Computed values

1. YSi2 [P6/mmm], dilute Rh solute: r2SCAN meta-GGA (remark: it replaces Si) enthalpy of solution at saturation -0.97 eV, volume change -2.3 Å³ per solute atom, strongest solute–vacancy binding energy among neighboring sites -0.28 eV
2. AgInS2O8 [C2/m]: MS2 (remark: doubtful: it includes the strain energy of another functional's geometry) E_f -1.23 eV/atom
3. Si(100)/SrGa₄O₇(110): r²SCAN+rVV10 with HSE06 band edges valence band lineup (film measured from the substrate) 3.45 eV, conduction band lineup (film measured from the substrate) 0.187 eV
4. triclinic Co₃OF₅ [P1̄, triclinic]: r²SCAN+U energy above the convex hull 49 meV atom⁻¹, density ρ 4.71 g/cm^3
5. Ho3Ag4Sn4 [Immm]: r2SCAN meta-GGA real part of the dielectric constant at a wavelength of 633 nm 7.2, dielectric loss factor ε″ at 633 nm wavelength 19
6. orthorhombic ScRuIrGa [Pmmm, orthorhombic]: r2SCAN meta-GGA shear modulus 86.6 GPa, Young's modulus E 227 GPa, ν 0.31, density ρ 11.4 g/cm^3, bulk modulus −V(∂P/∂V) 198 GPa, universal anisotropic index 0.14
7. tetragonal In₂AsP [I4̄2d, tetragonal]: r²SCAN+rVV10 occupied As 4p band center relative to the valence band maximum -2.43 eV, P 3p PDOS per atom integrated over occupied states 3.8, occupied P 3p band center relative to the valence band maximum -2.73 eV
8. tetragonal CaNiAs [I4₁md, tetragonal]: r2SCAN meta-GGA average volume per atom 19.0 A^3/atom
9. orthorhombic Pd₅Cu₆Au [Cmmm, orthorhombic]: r2SCAN meta-GGA C11 280 GPa, C12 74.9 GPa, C13 161 GPa, C22 281 GPa, C23 161 GPa, C33 193 GPa
10. orthorhombic YbPtIn₂ [Cmcm, orthorhombic]: r2SCAN meta-GGA EFG tensor eigenvalue V_zz for In 7.76 ×10²¹ V/m², η of the EFG at In 0.37, absolute value of eQV_zz/h at the indium nucleus 145 MHz, highest NQR transition frequency for In 23.9 MHz
11. monoclinic CuMo₂O₇ [P2/c, monoclinic]: r²SCAN+U energy above the convex hull 58 meV atom⁻¹, density ρ 4.00 g/cm^3
12. orthorhombic Ag₂MgInF₇ [Imma, orthorhombic]: r2SCAN meta-GGA C44 24.0 GPa, C55 24.7 GPa, C66 25.2 GPa
13. cubic Mg₄P₆N₁₂S [I4̄3m, cubic], terbium-on-magnesium substitution, at the chemical potential limit most favorable to the defect: r²SCAN with HSE06 band edges defect formation energy of the +1 charge state for E_F at the valence band edge -2.07 eV, defect formation energy of the 0 charge state for E_F at the valence band edge 3.20 eV, defect formation energy of the -2 charge state for E_F at the valence band edge 14.73 eV, defect formation energy of the -3 charge state for E_F at the valence band edge 19.51 eV
14. TaMo₃S₄Se₄, tellurium-on-sulfur substitution (site 2 of 4) in a sheet, 1 out of 12: DFT (PBEsol) near-Fermi-level density of states (DOS, window half-width ≈ 0.4 eV) 0.370 states/eV per atom
15. orthorhombic Ba₅Sr₃ [Cmmm, orthorhombic]: r2SCAN meta-GGA bulk modulus −V(∂P/∂V) 10.0 GPa
16. non-crystalline aluminum tin indium gallium oxide (Al₀.₃₅Sn₀.₃₁In₀.₂Ga₀.₁₄O₁.₆₅₅): r²SCAN+rVV10 (remark: a learned potential made the glass; this method failed its lab check; its conductivities tend to be low) 600 K thermal conductivity by the Allen-Feldman (AF) method 0.948 W/(m·K)
17. monoclinic Ag₃AuF₆ [P2₁/c, monoclinic]: r2SCAN meta-GGA Ag 4d PDOS per atom integrated over occupied states 9.9, occupied Ag 4d band center relative to the valence band maximum -1.37 eV, Au 5d PDOS per atom integrated over occupied states 8.7, occupied Au 5d band center relative to the valence band maximum -4.14 eV, F 2p PDOS per atom integrated over occupied states 5.6, occupied F 2p band center relative to the valence band maximum -4.27 eV
18. orthorhombic SrCu₂Se₂ [Fddd, orthorhombic]: r2SCAN meta-GGA hole effective mass along b 0.34 m0, hole effective mass along c 0.59 m0, hole eff. mass (a direction) 0.66 m0
19. Ag5BrCl5 [C2/m]: r2SCAN meta-GGA real part of the dielectric constant at a wavelength of 633 nm 2.5, dielectric loss factor ε″ at 633 nm wavelength 0.13
20. CaFe2In9 [P6/mmm]: r2SCAN meta-GGA E_f -0.03 eV/atom
21. monoclinic BaAl₂TeO₆ [C2/c, monoclinic]: r2SCAN meta-GGA root mean square displacement (RMSD) of Ba along the crystallographic a axis at 298 K 0.099 angstrom, rms vibrational amplitude of Ba in the b direction at 298 K 0.091 angstrom, root mean square atomic displacement (Ba, ∥ c, 298 K) 0.078 angstrom, root mean square displacement (RMSD) of Al along the crystallographic a axis at 298 K 0.076 angstrom, rms vibrational amplitude of Al in the b direction at 298 K 0.085 angstrom, root mean square atomic displacement (Al, ∥ c, 298 K) 0.069 angstrom
22. monoclinic RbK₃Zn₂As₂H₂ [Pm, monoclinic], under uniaxial strain of -2.4% in the [001] direction: DFT-LDA strain energy 0.993 meV atom⁻¹, applied uniaxial stress (σ > 0 for tension) -0.543 GPa
23. Mg6Rh2Ag [P-3m1]: r2SCAN meta-GGA nearest-neighbour bond length d(Mg–Ag) 2.62 angstrom, nearest-neighbour bond length d(Mg–Rh) 2.71 angstrom
24. tetragonal Sc₄La [I4/m, tetragonal]: PET-MAD-S 1.6 (machine-learned potential) lowest zone-center optical phonon frequency (negative if imaginary) 71.55 1/cm